r2SCAN predicts that monoclinic Ni2Ru4Pt3 (#12) has a plasma frequency of 4.01 eV, a rms Fermi velocity of 3.16 ×10⁵ m/s, a resistivity times mean free path of 10.7 ×10⁻¹⁶ Ω m², a lowest plasma frequency of 3.02 eV, a highest plasma frequency of 4.61 eV and a resistivity times mean free path along best axis of 8.74 ×10⁻¹⁶ Ω m².
DD-r²SCANH gives monoclinic CaC2 (#10) an excess of the least direct gap over the band gap by DD-r2SCANH of 0.03 eV.
HSE06 predicts that orthorhombic Mg2NiO4 (#74) has a computed least direct gap of 2.26 eV and a computed band gap with spin-orbit coupling of 2.08 eV.
r2SCAN predicts that Hf2PdSb3 (P-4m2) has a phonon energy below which half of the resistivity at 77 K lies of 10 meV.
r²SCAN+rVV10 predicts that monoclinic C12H20O2 (#4) has an electrons per atom (filled shells, C 2p) of 3.0, a band centre from the valence band top (filled shells, C 2p) of -4.34 eV, an electrons per atom (filled shells, H 1s) of 0.7, a band centre from the valence band top (filled shells, H 1s) of -4.86 eV, an electrons per atom (filled shells, O 2p) of 4.7 and a band centre from the valence band top (filled shells, O 2p) of -3.65 eV.
HSE06 predicts that monoclinic NaHgS (#12) has a volume of 28.2 Å³/atom.
r²SCAN+rVV10 predicts that monoclinic C6H4LiNO3 (#15) has an energy above hull of 313 meV/atom, a cohesive energy of 5.18 eV/atom and a density of 1.60 g/cm³.
BEEF-vdW gives orthorhombic Pd3RhCo6 (#38) a density of states within about 0.4 eV of the Fermi level of 1.145 states/eV per atom, a spin polarisation near the Fermi level of -57.19 % and a largest spin moment on one atom of 1.845 μB.
r2SCAN predicts that trigonal SrCa2 (#164) has a states at the Fermi level of 1.03 per eV per atom.
PBEsol+D3(BJ) predicts that NaClF (I4/mmm) has a hole mass (harmonic mean over directions) of 1.767 m_e.
HSE06 gives alpha-CuMoO4 (#2) a sizes of the largest moments within atomic spheres (Cu) of 0.78 μB.
r²SCAN+SOC gives the (110) facet of monoclinic Ca3Zn2Ge4 (#12) (11.7 Å thick film) a work function of 3.24 eV.
rVV10 predicts that ZrTeFI (R3m) has a computed band gap of 0.70 eV.
HSE06 with spin–orbit coupling gives electrons in celestine (SrSO4) (Pnma) a Seebeck coefficient at 300 K (doping 1e+18 per cm³) of -399 μV/K, a Seebeck coefficient at 300 K (doping 1e+19 per cm³) of -208 μV/K and a Seebeck coefficient at 300 K (doping 1e+20 per cm³) of -66 μV/K.
r2SCAN gives post-perovskite NaZnF3 (#63) a bulk over shear modulus of 2.31, a longitudinal sound speed of 5.20 km/s, a transverse sound speed of 2.73 km/s, a mean sound speed of 3.05 km/s, a Debye temperature of 405 K and a minimum lattice thermal conductivity of 1.2 W/(m K).
r2SCAN gives orthorhombic Sc7C2Bi3 (#65) a states at Fermi level with spin-orbit coupling of 0.46 per eV per atom.
HSE06 predicts that trigonal KNiRhBr6 (#149) has a computed band gap of 2.98 eV.
r²SCAN+rVV10 shifted to the HSE06 gap predicts that monoclinic Ba3Sn4P6 (#11) has a refractive index at long wavelengths of 3.10, an electronic permittivity of 9.58, a refractive index at 589 nm of 3.81, a birefringence at long wavelengths of 0.185, a birefringence at 589 nm of 0.257 and an onset of direct absorption at 1 per μm of 1.94 eV.
r²SCAN with HSE06 band edges predicts that Zr on Nd's site in NdOCl (P4/nmm) (remark: 4f levels left out) has a transition level above valence band (+1/0) of 4.59 eV and a transition level below conduction band (+1/0) of 1.48 eV.
r2SCAN predicts that SrAg2Zn (R-3m) has a resistivity at 300 K of 13.1 μΩ cm.
HSE06 predicts that rhombohedral Ga5PAsSb3 (#160) (in the unit cell of In5PAsSb3) has a computed band gap of 0.00 eV.
r²SCAN with spin–orbit coupling predicts that Sr3SiO (Pnma) (remark: The undoped crystal's own electrons and holes change the coefficient by 10 μV/K or more up to 10¹⁸ per cm³ at 600 K and up to 10¹⁹ at 900 K, and the second set's often at heavier doping and lower temperature too. Those values hang on the gap, and on giving electrons and holes the same relaxation time. r2SCAN usually makes a gap too narrow. HSE06 gives these bands a gap of 0.71 eV) has a undoped Seebeck coefficient with scattering by density of states (300 K) of -431 μV/K, a undoped Seebeck coefficient with scattering by density of states (600 K) of -195 μV/K and a undoped Seebeck coefficient with scattering by density of states (900 K) of -131 μV/K.
r2SCAN predicts that tetragonal ZrTiSnO6 (#102) has a highest polar longitudinal frequency of 761 cm-1.
PBEsol gives orthorhombic Sr2ZnGa3 (#25) (remark: doubtful: it relaxed to a cell whose proportions differ from the given one's by over 8%; without LO-TO splitting) a highest zone-center phonon of 214 cm-1.